Calculated properties

| Compound | Symmetry | Theory | Result |
|---|---|---|---|
| Ag2PdO2 | Immm | HSEsol | unit cell volume 132.9 Å³; number of atoms in the cell 10 |
| C54 Al₂Ru | - | rev-vdW-DF2 | unit-cell volume (Z = 8) 335.1 Å³ |
| Fe₃Mn₂Sb₄ | P4₂/m | DFT-PBEsol | volume of the unit cell (Z = 2) 316.8 Å³ |
| Pd₂YSi₂ | I4/mmm | r²SCAN+SOC | unit cell volume (10 atoms) 169.6 Å³ |
| BiPd₂Gd₅ | I4/mcm | DFT-r2SCAN | cell volume V (32 atoms) 867.5 Å³; volume per atom 27.11 Å³ |
| GaAl₃N₄ | Pm3̄m | DFT-PBEsol | cell volume 68.66 Å³; number of atoms in the cell 8 |
| ZnNb₂Hf₂ | I4/mmm | DFT-r2SCAN | cell volume (10 atoms) 186.9 Å³ |
| Lu2PtAg | P4/mmm | DFT-PBEsol | cell volume (4 atoms) 81.52 Å³ |